Calculated properties

* CH3N3O2Se (space group P-1): r2SCAN+D4 conventional cell volume (20 atoms) 234.2 Å³
* C26H18Se2 (space group P-1): r2SCAN+D3(BJ) conventional cell volume (Z = 2) 956.1 Å³
* PdO2 (space group Pnnm): r2SCAN+rVV10 conventional cell volume 197.1 Å³, number of atoms in the cell 18, volume per atom 10.95 Å³
* EuMoO4 (space group I41/a): GGA-PBEsol conventional cell volume (24 atoms) 322.2 Å³, volume per atom 13.43 Å³
* Rb2Hg3Sn2S8 (space group P-1): r2SCAN+D3(BJ)-ATM conventional cell volume (Z = 1) 427.0 Å³
* TiW (space group Pm-3m): GGA-PBEsol conventional cell volume 30.95 Å³, number of atoms in the cell 2
* Al4P3Sb (space group Cm): r²SCAN conventional cell volume 360.4 Å³, number of atoms in the cell 16, volume per atom 22.52 Å³
* TiSi3O8 (space group Immm): GGA-PBEsol conventional cell volume (Z = 2) 204.1 Å³
* Cs3NiO2(O2) (space group P-1): r2SCAN+U conventional cell volume 358.6 Å³, number of formula units Z 2
* KBiHf2O6 (space group P4mm): r²SCAN conventional cell volume 142.6 Å³, number of atoms in the cell 10
* CeTi2O6 (space group C2/m): r2SCAN+U conventional cell volume 224.6 Å³, number of formula units Z 2
* cubic CdS (space group F-43m): MS2 conventional cell volume (Z = 4) 202.2 Å³
* GeSb2Se4 (space group R-3m): r2SCAN+rVV10 conventional cell volume (hexagonal axes) 545.8 Å³, number of formula units Z 3, volume per atom 25.99 Å³
* HfZrNb4Mo2B8 (space group P2/m): SevenNet-l3i5 (machine-learned potential) conventional cell volume 202.7 Å³, number of formula units Z 1
* BaSrZr2O6 (space group Fm-3m): optB88-vdW conventional cell volume 595.8 Å³, number of formula units Z 4
* Ta2GeSi3 (space group P4/nmm): r²SCAN conventional cell volume 178.7 Å³, number of atoms in the cell 12